DFT results

formula	symmetry	theory	hole effective mass at 16 degrees from the direction perpendicular to the bc plane [m_e]	m_h* along b [m_e]
C16H24O6	P-1	r²SCAN+rVV10	2.9	3.3